Calculated properties

Compound & Symmetry & Method & Result \\
\hline
Al3 F7 O1 & #63 & DFT (r2SCAN) & volume of the unit cell 436.5 Å³; number of formula units Z 4; volume per atom 9.920 Å³ \\
Se5 Sn1 Zn4 & #44 & DFT (PBEsol) & volume of the unit cell 492.0 Å³; number of formula units Z 2 \\